DFT results

With TM, we obtain for AuAg2MnS4 (I-42m) (remark: doubtful: the cell and its end members may not have kept one structure) an enthalpy of mixing ΔH_mix from the I-42m end members MnAg3S4 and MnAu3S4 of -1.334 meV atom⁻¹.